First-principles data

Calculations on a S vacancy (VS) in Ga$_{2}$Ag$_{2}$SeS$_{3}$ (C2) (4c site (0.25, 0.23, 0.29)) with DD-RSH-CAM yield a (2+/0) level relative to the valence band maximum of 1.12 eV, a (2+/0) level's depth below the conduction band minimum of 1.43 eV, a (0/-) level relative to the valence band maximum of 2.10 eV, a (0/-) level's depth below the conduction band minimum of 0.45 eV, a (-/2-) level relative to the valence band maximum of 2.52 eV and a (-/2-) level's depth below the conduction band minimum of 0.02 eV.